Simulation summary

HfNiSi in Pnma, electrons by HSE06+SOC => thermoelectric power (TEP) at 900 K with doping of 1e+18 per cubic centimetre -36 μV K⁻¹, thermoelectric power (TEP) at 900 K with doping of 1e+19 per cubic centimetre -37 μV K⁻¹, thermoelectric power (TEP) at 900 K with doping of 1e+20 per cubic centimetre -47 μV K⁻¹, thermoelectric power (TEP) at 900 K with doping of 1e+21 per cubic centimetre -90 μV K⁻¹
ScIr3Si7 in R-3c, holes by HSE06+SOC => thermoelectric power (TEP) at 900 K with doping of 1e+18 per cubic centimetre -19 μV K⁻¹, thermoelectric power (TEP) at 900 K with doping of 1e+19 per cubic centimetre -10 μV K⁻¹, thermoelectric power (TEP) at 900 K with doping of 1e+20 per cubic centimetre 57 μV K⁻¹
SrCdGe in Pnma, holes by r2SCAN+SOC (remark: The undoped crystal's own electrons and holes change the coefficient by 10 μV/K or more up to 10²⁰ per cm³ at 300 K, up to 10²⁰ at 600 K and up to 10²¹ at 900 K, and the second set's often at heavier doping and lower temperature too. Those values, of which some even have their sign reversed, hang on the overlap, and on giving electrons and holes the same relaxation time. r2SCAN can close a real gap. HSE06 gives these bands no gap) => thermoelectric power (TEP) at 900 K with doping of 1e+18 per cubic centimetre -35 μV K⁻¹, thermoelectric power (TEP) at 900 K with doping of 1e+19 per cubic centimetre -33 μV K⁻¹, thermoelectric power (TEP) at 900 K with doping of 1e+20 per cubic centimetre -17 μV K⁻¹, thermoelectric power (TEP) at 900 K with doping of 1e+21 per cubic centimetre 54 μV K⁻¹
BiSbF₈ in P2₁/m, holes by HSE06+SOC => thermoelectric power (TEP) at 900 K with doping of 1e+18 per cubic centimetre 793 μV K⁻¹, thermoelectric power (TEP) at 900 K with doping of 1e+19 per cubic centimetre 595 μV K⁻¹, thermoelectric power (TEP) at 900 K with doping of 1e+20 per cubic centimetre 396 μV K⁻¹, thermoelectric power (TEP) at 900 K with doping of 1e+21 per cubic centimetre 196 μV K⁻¹
CoSb2-type IrN₂, electrons by r2SCAN+SOC (remark: The undoped crystal's own electrons and holes change the coefficient by 10 μV/K or more up to 10¹⁹ per cm³ at 600 K and up to 10²⁰ at 900 K, and the second set's often at heavier doping and lower temperature too. Those values, of which some even have their sign reversed, hang on the gap, and on giving electrons and holes the same relaxation time. r2SCAN usually makes a gap too narrow. HSE06 gives these bands a gap of 1.10 eV) => thermoelectric power (TEP) at 900 K with doping of 1e+18 per cubic centimetre 191 μV K⁻¹, thermoelectric power (TEP) at 900 K with doping of 1e+19 per cubic centimetre 136 μV K⁻¹, thermoelectric power (TEP) at 900 K with doping of 1e+20 per cubic centimetre -269 μV K⁻¹, thermoelectric power (TEP) at 900 K with doping of 1e+21 per cubic centimetre -225 μV K⁻¹
hexagonal CdTe, holes by HSE06+SOC => thermoelectric power (TEP) at 900 K with doping of 1e+18 per cubic centimetre 620 μV K⁻¹, thermoelectric power (TEP) at 900 K with doping of 1e+19 per cubic centimetre 423 μV K⁻¹, thermoelectric power (TEP) at 900 K with doping of 1e+20 per cubic centimetre 232 μV K⁻¹, thermoelectric power (TEP) at 900 K with doping of 1e+21 per cubic centimetre 82 μV K⁻¹
NaCdVO₄ in Cmcm, electrons by HSE06+SOC => thermoelectric power (TEP) at 900 K with doping of 1e+18 per cubic centimetre -836 μV K⁻¹, thermoelectric power (TEP) at 900 K with doping of 1e+19 per cubic centimetre -638 μV K⁻¹, thermoelectric power (TEP) at 900 K with doping of 1e+20 per cubic centimetre -440 μV K⁻¹, thermoelectric power (TEP) at 900 K with doping of 1e+21 per cubic centimetre -246 μV K⁻¹
CaAg₆F₈ in R3̄, electrons by r2SCAN+SOC (remark: The undoped crystal's own electrons and holes change the coefficient by 10 μV/K or more up to 10¹⁸ per cm³ at 900 K, and the second set's often at heavier doping and lower temperature too. Those values hang on the gap, and on giving electrons and holes the same relaxation time. r2SCAN usually makes a gap too narrow. HSE06 gives these bands a gap of 2.36 eV) => thermoelectric power (TEP) at 900 K with doping of 1e+18 per cubic centimetre -528 μV K⁻¹, thermoelectric power (TEP) at 900 K with doping of 1e+19 per cubic centimetre -361 μV K⁻¹, thermoelectric power (TEP) at 900 K with doping of 1e+20 per cubic centimetre -176 μV K⁻¹
CaRhIn₄ in Pmma, holes by r2SCAN+SOC (remark: The undoped crystal's own electrons and holes change the coefficient by 10 μV/K or more up to 10²¹ per cm³ at 300 K, up to 10²¹ at 600 K and up to 10²¹ at 900 K, and the second set's often at heavier doping and lower temperature too. Those values, of which some even have their sign reversed, hang on the overlap, and on giving electrons and holes the same relaxation time. HSE06 gives these bands no gap) => thermoelectric power (TEP) at 900 K with doping of 1e+18 per cubic centimetre 3 μV K⁻¹, thermoelectric power (TEP) at 900 K with doping of 1e+19 per cubic centimetre 3 μV K⁻¹, thermoelectric power (TEP) at 900 K with doping of 1e+20 per cubic centimetre 2 μV K⁻¹, thermoelectric power (TEP) at 900 K with doping of 1e+21 per cubic centimetre 0 μV K⁻¹
KAs₄O₆(N₃) in P6/mmm, holes by HSE06+SOC => thermoelectric power (TEP) at 900 K with doping of 1e+18 per cubic centimetre 769 μV K⁻¹, thermoelectric power (TEP) at 900 K with doping of 1e+19 per cubic centimetre 571 μV K⁻¹, thermoelectric power (TEP) at 900 K with doping of 1e+20 per cubic centimetre 372 μV K⁻¹, thermoelectric power (TEP) at 900 K with doping of 1e+21 per cubic centimetre 171 μV K⁻¹
normal spinel Mg₂TiO₄, holes by HSE06+SOC => thermoelectric power (TEP) at 900 K with doping of 1e+18 per cubic centimetre 923 μV K⁻¹, thermoelectric power (TEP) at 900 K with doping of 1e+19 per cubic centimetre 725 μV K⁻¹, thermoelectric power (TEP) at 900 K with doping of 1e+20 per cubic centimetre 527 μV K⁻¹, thermoelectric power (TEP) at 900 K with doping of 1e+21 per cubic centimetre 329 μV K⁻¹
Ba₂CaIn₂O₆ in I4/mmm, holes by r2SCAN+SOC => thermoelectric power (TEP) at 900 K with doping of 1e+18 per cubic centimetre 694 μV K⁻¹, thermoelectric power (TEP) at 900 K with doping of 1e+19 per cubic centimetre 496 μV K⁻¹, thermoelectric power (TEP) at 900 K with doping of 1e+20 per cubic centimetre 302 μV K⁻¹, thermoelectric power (TEP) at 900 K with doping of 1e+21 per cubic centimetre 135 μV K⁻¹
BaAg₂GeSeS₃ in Cm, holes by r2SCAN+SOC (remark: The undoped crystal's own electrons and holes change the coefficient by 10 μV/K or more up to 10¹⁸ per cm³ at 900 K, and the second set's often at heavier doping and lower temperature too. Those values hang on the gap, and on giving electrons and holes the same relaxation time. r2SCAN usually makes a gap too narrow. HSE06 gives these bands a gap of 1.44 eV) => thermoelectric power (TEP) at 900 K with doping of 1e+18 per cubic centimetre 517 μV K⁻¹, thermoelectric power (TEP) at 900 K with doping of 1e+19 per cubic centimetre 371 μV K⁻¹, thermoelectric power (TEP) at 900 K with doping of 1e+20 per cubic centimetre 190 μV K⁻¹, thermoelectric power (TEP) at 900 K with doping of 1e+21 per cubic centimetre 89 μV K⁻¹
ErPtSb in F4̄3m, electrons by DFT-HSE06 => thermoelectric power (TEP) at 900 K with doping of 1e+18 per cubic centimetre -184 μV K⁻¹, thermoelectric power (TEP) at 900 K with doping of 1e+19 per cubic centimetre -473 μV K⁻¹, thermoelectric power (TEP) at 900 K with doping of 1e+20 per cubic centimetre -313 μV K⁻¹, thermoelectric power (TEP) at 900 K with doping of 1e+21 per cubic centimetre -152 μV K⁻¹
CsBiO₂ in C2/c, electrons by HSE06+SOC => thermoelectric power (TEP) at 900 K with doping of 1e+18 per cubic centimetre -714 μV K⁻¹, thermoelectric power (TEP) at 900 K with doping of 1e+19 per cubic centimetre -516 μV K⁻¹, thermoelectric power (TEP) at 900 K with doping of 1e+20 per cubic centimetre -319 μV K⁻¹, thermoelectric power (TEP) at 900 K with doping of 1e+21 per cubic centimetre -129 μV K⁻¹
CdInSbSe in R3m, holes by HSE06+SOC => thermoelectric power (TEP) at 900 K with doping of 1e+18 per cubic centimetre -21 μV K⁻¹, thermoelectric power (TEP) at 900 K with doping of 1e+19 per cubic centimetre 208 μV K⁻¹, thermoelectric power (TEP) at 900 K with doping of 1e+20 per cubic centimetre 146 μV K⁻¹
SrAg₂MgF₆ in P2₁/c, electrons by r2SCAN+SOC => thermoelectric power (TEP) at 900 K with doping of 1e+18 per cubic centimetre -552 μV K⁻¹, thermoelectric power (TEP) at 900 K with doping of 1e+19 per cubic centimetre -355 μV K⁻¹, thermoelectric power (TEP) at 900 K with doping of 1e+20 per cubic centimetre -170 μV K⁻¹
BiCuSF₂ in Cmcm, electrons by HSE06+SOC => thermoelectric power (TEP) at 900 K with doping of 1e+18 per cubic centimetre -610 μV K⁻¹, thermoelectric power (TEP) at 900 K with doping of 1e+19 per cubic centimetre -413 μV K⁻¹, thermoelectric power (TEP) at 900 K with doping of 1e+20 per cubic centimetre -229 μV K⁻¹, thermoelectric power (TEP) at 900 K with doping of 1e+21 per cubic centimetre -102 μV K⁻¹
Bi₄Te₅S in Cm, electrons by r2SCAN+SOC (remark: The undoped crystal's own electrons and holes change the coefficient by 10 μV/K or more up to 10¹⁹ per cm³ at 300 K, up to 10¹⁹ at 600 K and up to 10²⁰ at 900 K, and the second set's often at heavier doping and lower temperature too. Those values hang on the gap, and on giving electrons and holes the same relaxation time. r2SCAN usually makes a gap too narrow. HSE06 gives these bands a gap of 0.04 eV) => thermoelectric power (TEP) at 900 K with doping of 1e+18 per cubic centimetre -9 μV K⁻¹, thermoelectric power (TEP) at 900 K with doping of 1e+19 per cubic centimetre -23 μV K⁻¹, thermoelectric power (TEP) at 900 K with doping of 1e+20 per cubic centimetre -93 μV K⁻¹
RhAsSe in P2₁3, electrons by HSE06+SOC => thermoelectric power (TEP) at 900 K with doping of 1e+18 per cubic centimetre -796 μV K⁻¹, thermoelectric power (TEP) at 900 K with doping of 1e+19 per cubic centimetre -605 μV K⁻¹, thermoelectric power (TEP) at 900 K with doping of 1e+20 per cubic centimetre -408 μV K⁻¹, thermoelectric power (TEP) at 900 K with doping of 1e+21 per cubic centimetre -219 μV K⁻¹
MgZnO₂ in Pna2₁, electrons by HSE06+SOC => thermoelectric power (TEP) at 900 K with doping of 1e+18 per cubic centimetre -493 μV K⁻¹, thermoelectric power (TEP) at 900 K with doping of 1e+19 per cubic centimetre -298 μV K⁻¹, thermoelectric power (TEP) at 900 K with doping of 1e+20 per cubic centimetre -125 μV K⁻¹
Cu₂HgSnTe₃Se in Cm, electrons by r2SCAN+SOC (remark: The undoped crystal's own electrons and holes change the coefficient by 10 μV/K or more up to 10¹⁹ per cm³ at 300 K, up to 10²⁰ at 600 K and up to 10²⁰ at 900 K, and the second set's often at heavier doping and lower temperature too. Those values, of which some even have their sign reversed, hang on the overlap, and on giving electrons and holes the same relaxation time. r2SCAN can close a real gap. HSE06 gives these bands a gap of 0.15 eV) => thermoelectric power (TEP) at 900 K with doping of 1e+18 per cubic centimetre -21 μV K⁻¹, thermoelectric power (TEP) at 900 K with doping of 1e+19 per cubic centimetre -27 μV K⁻¹, thermoelectric power (TEP) at 900 K with doping of 1e+20 per cubic centimetre -71 μV K⁻¹, thermoelectric power (TEP) at 900 K with doping of 1e+21 per cubic centimetre -47 μV K⁻¹
HfTiS4 in C2/m, electrons by r2SCAN+SOC (remark: The undoped crystal's own electrons and holes change the coefficient by 10 μV/K or more up to 10¹⁹ per cm³ at 600 K and up to 10²⁰ at 900 K, and the second set's often at heavier doping and lower temperature too. Those values, of which some even have their sign reversed, hang on the gap, and on giving electrons and holes the same relaxation time. r2SCAN usually makes a gap too narrow. HSE06 gives these bands a gap of 1.09 eV) => thermoelectric power (TEP) at 900 K with doping of 1e+18 per cubic centimetre 60 μV K⁻¹, thermoelectric power (TEP) at 900 K with doping of 1e+19 per cubic centimetre -106 μV K⁻¹, thermoelectric power (TEP) at 900 K with doping of 1e+20 per cubic centimetre -343 μV K⁻¹, thermoelectric power (TEP) at 900 K with doping of 1e+21 per cubic centimetre -179 μV K⁻¹
TaAs₂ in C2/m, electrons by r2SCAN+SOC (remark: The undoped crystal's own electrons and holes change the coefficient by 10 μV/K or more up to 10²⁰ per cm³ at 300 K, up to 10²⁰ at 600 K and up to 10²⁰ at 900 K, and the second set's often at heavier doping and lower temperature too. Those values, of which some even have their sign reversed, hang on the overlap, and on giving electrons and holes the same relaxation time. r2SCAN can close a real gap. HSE06 gives these bands no gap) => thermoelectric power (TEP) at 900 K with doping of 1e+18 per cubic centimetre -25 μV K⁻¹, thermoelectric power (TEP) at 900 K with doping of 1e+19 per cubic centimetre -27 μV K⁻¹, thermoelectric power (TEP) at 900 K with doping of 1e+20 per cubic centimetre -42 μV K⁻¹, thermoelectric power (TEP) at 900 K with doping of 1e+21 per cubic centimetre -68 μV K⁻¹